Q: What does r²SCAN give for TcV<sub>2</sub>Si (space group No. 91)?
A: The magnetic moment is 0.00 μB per formula unit.

Task: estimate the r2SCAN+rVV10 result for Cs2PbPdCl6 (space group Fm-3m).
Answer: net magnetic moment 0.00 μB/formula unit

Q: What does RPBE give for CaMnF2I2 (space group R-3m) (remark: another spin order may be lower)?
A: The magnetic moment is 5.00 μB per formula unit.

Task: estimate the r2SCAN+rVV10 result for CuScS2 (space group P3m1).
Answer: magnetic moment 0.00 μB/formula unit

Task: estimate the r2SCAN+rVV10 result for Sn<sub>2</sub>Ni<sub>2</sub>Th (space group No. 129).
Answer: magnetic moment per formula unit 0.00 μB

Task: estimate the r2SCAN+U result for Fe2O3 (space group Cm) (remark: the magnetic order is undecided).
Answer: magnetic moment per formula unit 2.5 μB

Q: What does r2SCAN+rVV10 give for HgMg<sub>3</sub>Sb<sub>8</sub> (space group No. 21)?
A: The total spin moment is 0.00 μB per formula unit.

Task: estimate the vdW-DF2 result for Mn<sub>2</sub>CaGe<sub>2</sub> (space group No. 139) (remark: other calculations of this phase find no net moment).
Answer: net moment per formula unit 4.43 μB

Q: What does r2SCAN0 give for Sr<sub>16</sub>GeSi<sub>7</sub>O<sub>32</sub> (space group No. 1)?
A: The total moment μ<sub>tot</sub> is 0.00 μB per formula unit.

Task: estimate the r²SCAN result for RuBa<sub>2</sub>O<sub>6</sub> (space group No. 2) (remark: the magnetic order is undecided).
Answer: magnetic moment 0.00 μB/formula unit

Q: What does r²SCAN give for Fe<sub>2</sub>MnF<sub>8</sub> (space group No. 121) (remark: not the ground state)?
A: The total magnetic moment per formula unit is 15.00 μB.

Q: What does r²SCAN give for AuTlSe (space group No. 63)?
A: The magnetic moment is 0.00 μB per formula unit.